| Crystal | Space group | Functional | Remark | Result |
|---|---|---|---|---|
| C10H10BaO8S2 | C2/c | r2SCAN+rVV10 | - | conduction-band density-of-states effective mass 8.8 m_0; Nc at 300 K 6.5e+20 cm^-3; energy offset of the second conduction band from the first 0.00 eV; effective mass of a hole (m*h) 5.9 m_0; m*_DOS,h 11 m_0; effective density of states in the valence band at 300 K 9.4e+20 cm^-3 |
| AuPd₄ | C2/m | PET-OMat-S (machine-learned potential) | - | lowest zone-center optical phonon frequency (negative if imaginary) 43.81 cm^-1 |
| PdAgZnGa | F-43m | r2SCAN | - | stiffness matrix element C11 144 GPa; stiffness matrix element C12 127 GPa; stiffness matrix element C44 61.6 GPa |
| SrCrIrO6 | P312 | r2SCAN | - | average electron effective mass 3.30 m_0 |
| Pb5Sn2Te7 | Immm | SOGGA | - | calculated minimum direct band gap 0.375 eV |
| PbHfS3 | R3c | GLLB-SC | - | calculated band gap Eg 2.26 eV |
| interface between Nb₃Ba and a-ZrO₂ | - | r2SCAN | a learned potential made the glass | vacuum WF of the gate electrode with the dielectric removed 2.493 eV; unrelaxed Wad 2.564 J m⁻² |
| K2LiCoH6 | P-3m1 | r2SCAN+rVV10 | - | shear modulus 14 GPa; E 35 GPa |
| BeMn2O8 | P-3m1 | r2SCAN+D3(BJ) | - | calculated band gap Eg 1.51 eV |
| half-Heusler PtMnSb | - | r2SCAN | - | enthalpy of formation -0.61 eV per atom |
| ZnAuSrBa | F-43m | r2SCAN | - | calculated band gap Eg 0.00 eV |
| AuIn₂(111)–1L-PdS₂ interface | - | r2SCAN+rVV10 | - | work per unit area to rigidly separate the interface 0.540 J m⁻²; monolayer–substrate separation 2.441 Å; contact work function 4.199 eV; change in vacuum level upon adsorption of the 2D material 0.302 eV |